Simulation summary

## ordered CrSe₁.₅S₀.₅ (space group P3m1)
r2SCAN+rVV10 results
K/G: 1.86
compressional wave velocity: 3.54 km/s
shear wave velocity: 1.98 km/s
Debye sound velocity vD: 2.21 km/s
Debye temperature: 244 K
amorphous limit of the lattice thermal conductivity: 0.58 W/m·K

## intermetallic MgPtAl (space group P-62m)
r²SCAN results
remark: metallic, and in good metals electrons carry most of the heat
K/G: 3.15
compressional wave velocity: 4.57 km/s
shear wave velocity: 2.16 km/s
Debye sound velocity vD: 2.43 km/s
Debye temperature: 283 K
amorphous limit of the lattice thermal conductivity: 0.76 W/m·K

## zinc indium gallium sulfide ZnInGaS₄ (space group I-4)
r²SCAN results
K/G: 1.80
compressional wave velocity: 4.43 km/s
shear wave velocity: 2.50 km/s
Debye sound velocity vD: 2.78 km/s
Debye temperature: 292 K
amorphous limit of the lattice thermal conductivity: 0.65 W/m·K

## KLiPO3F·H2O (space group P21/c)
r²SCAN results
K/G: 2.33
compressional wave velocity: 4.82 km/s
shear wave velocity: 2.52 km/s
Debye sound velocity vD: 2.82 km/s
Debye temperature: 369 K
amorphous limit of the lattice thermal conductivity: 1.1 W/m·K

## Co3Ni (space group Pmmn)
r²SCAN results
remark: metallic, and in good metals electrons carry most of the heat
K/G: 2.05
compressional wave velocity: 6.40 km/s
shear wave velocity: 3.48 km/s
Debye sound velocity vD: 3.88 km/s
Debye temperature: 526 K
amorphous limit of the lattice thermal conductivity: 1.5 W/m·K

## zirconium palladium germanide Zr₃Pd₄Ge₄ (space group Immm)
r²SCAN results
remark: metallic, and in good metals electrons carry most of the heat
K/G: 2.15
compressional wave velocity: 5.44 km/s
shear wave velocity: 2.91 km/s
Debye sound velocity vD: 3.25 km/s
Debye temperature: 377 K
amorphous limit of the lattice thermal conductivity: 0.95 W/m·K

## chromium tin oxide CrSnO₄ (space group P2₁/c)
r2SCAN+U results
K/G: 2.07
compressional wave velocity: 7.78 km/s
shear wave velocity: 4.22 km/s
Debye sound velocity vD: 4.71 km/s
Debye temperature: 635 K
amorphous limit of the lattice thermal conductivity: 1.9 W/m·K

## barium hafnium sulfide Ba₄Hf₃S₁₀ (space group I4/mmm)
r2SCAN+rVV10 results
K/G: 1.85
compressional wave velocity: 4.83 km/s
shear wave velocity: 2.70 km/s
Debye sound velocity vD: 3.01 km/s
Debye temperature: 304 K
amorphous limit of the lattice thermal conductivity: 0.65 W/m·K

## intermetallic MgMoRh₆ (space group P4/mmm)
r²SCAN results
remark: metallic, and in good metals electrons carry most of the heat
K/G: 1.78
compressional wave velocity: 6.18 km/s
shear wave velocity: 3.50 km/s
Debye sound velocity vD: 3.89 km/s
Debye temperature: 480 K
amorphous limit of the lattice thermal conductivity: 1.3 W/m·K

## Zn₂SnSiAs₄ (space group I-4)
r²SCAN results
K/G: 1.68
compressional wave velocity: 4.90 km/s
shear wave velocity: 2.82 km/s
Debye sound velocity vD: 3.13 km/s
Debye temperature: 326 K
amorphous limit of the lattice thermal conductivity: 0.72 W/m·K

## intermetallic Sc₄Ni₃Pt (space group R-3m)
r²SCAN results
remark: metallic, and in good metals electrons carry most of the heat
K/G: 2.62
compressional wave velocity: 5.15 km/s
shear wave velocity: 2.59 km/s
Debye sound velocity vD: 2.90 km/s
Debye temperature: 342 K
amorphous limit of the lattice thermal conductivity: 0.90 W/m·K

## Na₂SeO₃ (space group P2₁/c)
r²SCAN results
K/G: 1.66
compressional wave velocity: 4.41 km/s
shear wave velocity: 2.55 km/s
Debye sound velocity vD: 2.83 km/s
Debye temperature: 352 K
amorphous limit of the lattice thermal conductivity: 0.92 W/m·K

## Ca₃AsCl₃ (space group Pm-3m)
r2SCAN+rVV10 results
K/G: 1.47
compressional wave velocity: 5.54 km/s
shear wave velocity: 3.31 km/s
Debye sound velocity vD: 3.66 km/s
Debye temperature: 365 K
amorphous limit of the lattice thermal conductivity: 0.76 W/m·K

## LaMg3Ge2 (space group C2/m)
r²SCAN results
remark: metallic, and in good metals electrons carry most of the heat
K/G: 2.05
compressional wave velocity: 4.67 km/s
shear wave velocity: 2.54 km/s
Debye sound velocity vD: 2.83 km/s
Debye temperature: 299 K
amorphous limit of the lattice thermal conductivity: 0.68 W/m·K

## intermetallic Tb₃Rh₃Ga₈ (space group Immm)
r²SCAN results
remark: metallic, and in good metals electrons carry most of the heat
K/G: 1.89
compressional wave velocity: 4.49 km/s
shear wave velocity: 2.50 km/s
Debye sound velocity vD: 2.78 km/s
Debye temperature: 317 K
amorphous limit of the lattice thermal conductivity: 0.77 W/m·K

## intermetallic Y₃PtAl₃ (space group C2/m)
r²SCAN results
remark: metallic, and in good metals electrons carry most of the heat
K/G: 2.13
compressional wave velocity: 4.75 km/s
shear wave velocity: 2.55 km/s
Debye sound velocity vD: 2.85 km/s
Debye temperature: 298 K
amorphous limit of the lattice thermal conductivity: 0.68 W/m·K

## LaSeS (space group I4/mmm)
r²SCAN results
remark: metallic, and in good metals electrons carry most of the heat
K/G: 2.02
compressional wave velocity: 4.75 km/s
shear wave velocity: 2.59 km/s
Debye sound velocity vD: 2.89 km/s
Debye temperature: 298 K
amorphous limit of the lattice thermal conductivity: 0.66 W/m·K

## C₁₀H₁₀CoN₄O₄ (space group P2₁/c)
r2SCAN+rVV10 results
K/G: 2.41
compressional wave velocity: 5.13 km/s
shear wave velocity: 2.65 km/s
Debye sound velocity vD: 2.97 km/s
Debye temperature: 434 K
amorphous limit of the lattice thermal conductivity: 1.4 W/m·K

## CoF2 (space group Fm-3m)
r2SCAN+U results
K/G: 2.80
compressional wave velocity: 6.27 km/s
shear wave velocity: 3.09 km/s
Debye sound velocity vD: 3.46 km/s
Debye temperature: 474 K
amorphous limit of the lattice thermal conductivity: 1.5 W/m·K
lab value: CoF2 (rutile, P42/mnm): longitudinal speed of sound = 5.44 km/s (polycrystal), transverse speed of sound = 2.922 km/s (298 K, isotropic Hill average from single-crystal elastic constants, resonance), Debye temperature = 428.1 K (298 K, from elastic constants, from Hill average sound velocities at room temperature, resonance)

## intermetallic Fe₄Ni (space group I4/m)
r²SCAN results
remark: metallic, and in good metals electrons carry most of the heat
K/G: 2.48
compressional wave velocity: 5.95 km/s
shear wave velocity: 3.04 km/s
Debye sound velocity vD: 3.41 km/s
Debye temperature: 448 K
amorphous limit of the lattice thermal conductivity: 1.3 W/m·K

## MoCrIr6 (space group P-6m2)
r²SCAN results
remark: metallic, and in good metals electrons carry most of the heat
K/G: 1.81
compressional wave velocity: 5.52 km/s
shear wave velocity: 3.12 km/s
Debye sound velocity vD: 3.47 km/s
Debye temperature: 427 K
amorphous limit of the lattice thermal conductivity: 1.1 W/m·K

## lanthanum scandium manganese germanide LaScMnGe₂ (space group I-4m2)
r²SCAN results
remark: metallic, and in good metals electrons carry most of the heat
K/G: 1.38
compressional wave velocity: 5.08 km/s
shear wave velocity: 3.08 km/s
Debye sound velocity vD: 3.41 km/s
Debye temperature: 363 K
amorphous limit of the lattice thermal conductivity: 0.80 W/m·K

## tantalum silicide Ta₂Si (space group Pnma)
r²SCAN results
remark: metallic, and in good metals electrons carry most of the heat
K/G: 1.79
compressional wave velocity: 5.38 km/s
shear wave velocity: 3.05 km/s
Debye sound velocity vD: 3.39 km/s
Debye temperature: 398 K
amorphous limit of the lattice thermal conductivity: 1.0 W/m·K

## LaMn2P2 (space group I4/mmm)
r²SCAN results
remark: metallic, and in good metals electrons carry most of the heat
K/G: 1.97
compressional wave velocity: 4.87 km/s
shear wave velocity: 2.68 km/s
Debye sound velocity vD: 2.99 km/s
Debye temperature: 336 K
amorphous limit of the lattice thermal conductivity: 0.81 W/m·K

## α-cristobalite GaPO₄
r²SCAN results
K/G: 0.76
compressional wave velocity: 4.02 km/s
shear wave velocity: 2.78 km/s
Debye sound velocity vD: 3.02 km/s
Debye temperature: 374 K
amorphous limit of the lattice thermal conductivity: 0.92 W/m·K

## titanium sulfide TiS₂ (space group P6₃mc)
r2SCAN+rVV10 results
K/G: 1.63
compressional wave velocity: 4.83 km/s
shear wave velocity: 2.81 km/s
Debye sound velocity vD: 3.12 km/s
Debye temperature: 344 K
amorphous limit of the lattice thermal conductivity: 0.80 W/m·K
lab value: TiS2 (P-3m1): Debye temperature = 234 K (calorimetric, from T^3 term, counting one atom per mole, low-temperature heat capacity)

## intermetallic VCr₂Ru₅ (space group Fmm2)
r²SCAN results
remark: metallic, and in good metals electrons carry most of the heat
K/G: 2.21
compressional wave velocity: 6.27 km/s
shear wave velocity: 3.33 km/s
Debye sound velocity vD: 3.72 km/s
Debye temperature: 467 K
amorphous limit of the lattice thermal conductivity: 1.3 W/m·K

## intermetallic Sr₂Mg₃Al (space group R-3m)
r²SCAN results
remark: metallic, and in good metals electrons carry most of the heat
K/G: 1.46
compressional wave velocity: 4.81 km/s
shear wave velocity: 2.88 km/s
Debye sound velocity vD: 3.18 km/s
Debye temperature: 308 K
amorphous limit of the lattice thermal conductivity: 0.62 W/m·K

## intermetallic Y₃Pd₃InAl₂ (space group Amm2)
r²SCAN results
remark: metallic, and in good metals electrons carry most of the heat
K/G: 3.49
compressional wave velocity: 4.50 km/s
shear wave velocity: 2.05 km/s
Debye sound velocity vD: 2.31 km/s
Debye temperature: 251 K
amorphous limit of the lattice thermal conductivity: 0.64 W/m·K

## TiV(PO₄)₂ (space group P1)
r2SCAN+U results
K/G: 2.24
compressional wave velocity: 8.32 km/s
shear wave velocity: 4.40 km/s
Debye sound velocity vD: 4.92 km/s
Debye temperature: 635 K
amorphous limit of the lattice thermal conductivity: 1.8 W/m·K

## magnesium tungsten boride Mg₂WB₆ (space group P6/mmm)
r²SCAN results
remark: metallic, and in good metals electrons carry most of the heat
K/G: 1.09
compressional wave velocity: 8.83 km/s
shear wave velocity: 5.67 km/s
Debye sound velocity vD: 6.23 km/s
Debye temperature: 893 K
amorphous limit of the lattice thermal conductivity: 2.6 W/m·K

## barium copper scandium oxide Ba₄Cu₃ScO₉ (space group Pm-3n)
r²SCAN results
remark: metallic, and in good metals electrons carry most of the heat
K/G: 1.96
compressional wave velocity: 5.80 km/s
shear wave velocity: 3.19 km/s
Debye sound velocity vD: 3.56 km/s
Debye temperature: 432 K
amorphous limit of the lattice thermal conductivity: 1.1 W/m·K